DFT results

According to r2SCAN meta-GGA, a complex of oxygen-site fluorine and zirconium-site niobium in monoclinic zirconia [P2<sub>1</sub>/c] has a lowest energy found relative to the nearest-neighbour configuration for defects 4.91 Å apart in charge state +2 of -0.18 eV and a lowest energy found relative to the nearest-neighbour configuration for defects 5.02 Å apart in charge state +2 of -0.18 eV.
At the r2SCAN meta-GGA level, Ga on Sn's site next to Nb on Sn's site in rutile SnO2 [P42/mnm] shows a lowest energy found relative to the nearest-neighbour configuration for defects 4.76 Å apart in charge state 0 of 0.26 eV.
At the r2SCAN meta-GGA level, a complex of phosphorus-site nitrogen and phosphorus-site oxygen in zinc-blende indium phosphide shows a lowest energy found relative to the nearest-neighbour configuration for defects 5.91 Å apart in charge state +1 of 0.00 eV.
At the r2SCAN meta-GGA level, a complex of tungsten-site molybdenum and sulfur-site nitrogen in tungstenite (tungsten disulfide) [P6<sub>3</sub>/mmc] shows a lowest energy found relative to the nearest-neighbour configuration for defects 3.96 Å apart in charge state -1 of -0.08 eV, a lowest energy found relative to the nearest-neighbour configuration for defects 4.6 Å apart in charge state -1 of -0.08 eV and a lowest energy found relative to the nearest-neighbour configuration for defects 5.06 Å apart in charge state -1 of -0.10 eV.